Computed values

According to r²SCAN, Mg4ZnGa in R-3m has a fraction of daylight transmitted by a 10-nm-thick film of 29 %, a width of the hyperbolic frequency range of 0.00 eV and an interband ε2 averaged over 800–2500 nm of 31.
According to r2SCAN+rVV10, Ba2LaSe3 in P-3m1 has a fraction of daylight transmitted by a 10-nm-thick film of 93 %, a width of the hyperbolic frequency range of 0.18 eV and an interband ε2 averaged over 800–2500 nm of 6.9.
According to r²SCAN, tetragonal YMg4S5 in No. 139 has a fraction of daylight transmitted by a 10-nm-thick film of 91 %, a width of the hyperbolic frequency range of 0.25 eV and an interband ε2 averaged over 800–2500 nm of 1.9.
At the r²SCAN level, monoclinic ordered AgSe0.5S0.5 in No. 8 shows a fraction of daylight transmitted by a 10-nm-thick film of 45 %, a width of the hyperbolic frequency range of 0.23 eV and an interband ε2 averaged over 800–2500 nm of 33.